formula	symmetry	system	expt.	functional	remark	result
Ba1 Pt1 Si1	P2₁3, No. 198	holes	-	HSE06 + SOC	-	peak thermoelectric power factor per relaxation time at 300 K 0.64 ×10¹⁰ W/(m K² s); peak thermoelectric power factor per relaxation time at 600 K 2.1 ×10¹⁰ W/(m K² s); peak thermoelectric power factor per relaxation time at 900 K 4.7 ×10¹⁰ W/(m K² s)
Cu1 Hf1 Mo1 Zr1	F-43m, No. 216	constrained to the HfZrMoIr lattice	-	r2SCAN meta-GGA	-	lowest ω_opt(Γ) (< 0 if imaginary) 149.9 cm⁻¹; electron-phonon coupling strength λ 0.364; electronic mean free path at T = 300 K 5.915 nm
GaAl2N3	Immm	-1.5% biaxial strain in the (010) plane	-	MACE-MPA-0 (machine-learned potential)	-	cell volume per atom 8.7 A^3/atom
Ga2 Rh1 Y5	Pbam, No. 55	-	-	r2SCAN meta-GGA	-	Vzz(Rh) -14.8 ×10²¹ V/m²; rhodium electric field gradient (EFG) asymmetry parameter 0.24; Vzz(Ga) 5.94 ×10²¹ V/m²; gallium electric field gradient (EFG) asymmetry parameter 0.04; magnitude of CQ(Ga) 24.5 MHz; highest nuclear quadrupole resonance frequency of gallium 12.3 MHz
YI3O9	P21/c	-	-	HSE06 hybrid DFT	doubtful: the cell isn't fully relaxed	cell volume per atom 16.1 A^3/atom
CaMnGe	P4/nmm	-	-	r2SCAN meta-GGA	-	αV/3 at 1000 K 14.7 10⁻⁶/K
Ga1 Te1 Y2	R-3m, No. 166	-	-	r2SCAN meta-GGA	-	heat of formation -1.14 eV per atom
Br1 H1 S1 Tl2	P2₁/m, No. 11	-	-	DFT (PBEsol)	-	lowest ω_opt(Γ) (< 0 if imaginary) 25.46 cm⁻¹; ⟨ε∞⟩ 7.140; orientationally averaged refractive index in the long-wavelength limit 2.672
Li4ReO5	I4/m	-	-	r2SCAN meta-GGA	-	heat of formation -2.08 eV per atom
CaAl2Si2-type BaMg2As2	P-3m1	(10-10) surface, ending in half a plane of Ba over MgAs, from the bulk band edges	-	r²SCAN+rVV10	-	surface ionisation energy 3.02 eV
Au1 Mn1	P4/mmm, No. 123	constrained to the MnPd lattice	unstrained Au1 Mn1 (phase not stated): band gap = 0 eV (metallic, no gap)	PBEsol+DMFT	-	computed Eg 0.00 eV
ordered Ge₀.₁₂₅Si₀.₈₇₅	P-43m, No. 215	holes	-	r²SCAN + SOC	The undoped crystal's own electrons and holes change the coefficient by 10 μV/K or more up to 10¹⁸ per cm³ at 600 K and up to 10¹⁹ at 900 K, and the second set's often at heavier doping and lower temperature too. Those values hang on the gap, and on giving electrons and holes the same relaxation time. r2SCAN usually makes a gap too narrow. HSE06 gives these bands a gap of 0.94 eV	peak thermoelectric power factor per relaxation time at 300 K 14 ×10¹⁰ W/(m K² s); peak thermoelectric power factor per relaxation time at 600 K 41 ×10¹⁰ W/(m K² s); peak thermoelectric power factor per relaxation time at 900 K 73 ×10¹⁰ W/(m K² s)